First-principles data

Calculations on Ag2GaAlS4 (I-4) with the RPA on formation and cohesion (on r²SCAN's orbitals) yield a cohesive energy in the random-phase approximation of 3.59 eV per atom and a ΔEf^RPA of -0.80 eV per atom.
Calculations on barite-type anhydrous calcium sulfate (Pnma) with the RPA on formation and cohesion (on r²SCAN's orbitals) yield a cohesive energy in the random-phase approximation of 4.69 eV per atom and a ΔEf^RPA of -2.34 eV per atom. Experiment gives CaSO4 (Cmcm) a cohesive energy of 2887.8 kJ/mol (298.15 K, enthalpy of atomisation at 298 K). Experiment gives CaSO4 (β) a formation enthalpy of -339.21 kcal/mol (single crystal, 298 K).